We ran r2SCAN on SrIrPt (space group Imma) and found that its magnetisation is 0.027 T and its spin polarisation at Fermi level is -1 %.

When NiCe (space group Cmcm) is calculated with r2SCAN, the magnetisation is 0.25 T and the spin polarisation at Fermi level is 57 %.

We ran r2SCAN on NiPdAu (space group P4/nmm) and found that its magnetisation is 0.27 T and its spin polarisation at Fermi level is -45 %.

When In5TiSc6 (space group Cmmm) is calculated with r2SCAN, the magnetisation is 0.16 T and the spin polarisation at Fermi level is -17 %.

When MnF3 (space group Pm-3m) is calculated with r2SCAN+U, the magnetisation is 0.83 T and the spin polarisation at Fermi level is 100 %.

We ran r2SCAN on Sn6Co4Sc (space group I-42m) and found that its magnetisation is 0.082 T and its spin polarisation at Fermi level is 6 %.

We ran r2SCAN+U on Mn2NaRb3O8 (space group P-3m1) and found that its magnetisation is 0.099 T.

We ran r2SCAN+rVV10 on Bi2Gd2Cs2S (space group I4/mmm) and found that its magnetisation is 0.59 T and its spin polarisation at Fermi level is 85 %.

We ran r2SCAN on Am4NpO10 (space group I4/mmm) and found that its magnetisation is 1.37 T and its spin polarisation at Fermi level is 100 %.

When VNi3Ir (space group Cm) is calculated with r2SCAN, the magnetisation is 0.31 T and the spin polarisation at Fermi level is -50 %.

When V5LiCl12 (space group C2/m) is calculated with r2SCAN+U+rVV10, the magnetisation is 0.24 T and the spin polarisation at Fermi level is 100 %.

When MnFe2Pd9 (space group P4/mmm) is calculated with r2SCAN, the magnetisation is 0.92 T and the spin polarisation at Fermi level is -52 %.

We ran r2SCAN on Pt2CoSc3 (space group Cmmm) and found that its magnetisation is 0.12 T and its spin polarisation at Fermi level is 34 %.

We ran r2SCAN on hexagonal Mn3Ge (space group P6_3/mmc) and found that its magnetisation is 0.56 T and its spin polarisation at Fermi level is -27 %. In the lab, Mn3Ge (D0_22, I4/mmm) shows a saturation magnetisation of 0.09 T (298 K).

When Ni20V3B6 (space group Fm-3m) is calculated with r2SCAN, the magnetisation is 0.055 T and the spin polarisation at Fermi level is -4 %.

We ran r2SCAN on K3YbB2O6 (space group Pnnm) and found that its magnetisation is 0.068 T.

When VNaRb2OF5 (space group I4mm) is calculated with r2SCAN+U, the magnetisation is 0.078 T.

When Pd6FeSc (space group Fm-3m) is calculated with r2SCAN, the magnetisation is 0.41 T and the spin polarisation at Fermi level is -21 %.

When Zn5Y6 (space group Immm) is calculated with r2SCAN, the magnetisation is 0.015 T and the spin polarisation at Fermi level is 8 %.

We ran r2SCAN on In2Y3La (space group Pmc2_1) and found that its magnetisation is 0.12 T and its spin polarisation at Fermi level is 50 %.

We ran r2SCAN on GaMo4Se4S4 (space group F-43m) and found that its magnetisation is 0.045 T.

We ran r2SCAN on Sc5Ge3C (space group P63/mcm) and found that its magnetisation is 0.018 T and its spin polarisation at Fermi level is 4 %.

When CuCo4Sc5 (space group P4/mmm) is calculated with r2SCAN, the magnetisation is 0.11 T and the spin polarisation at Fermi level is 21 %.

We ran r2SCAN+rVV10 on C8H18N2NiO6 (space group P21) and found that its magnetisation is 0.086 T.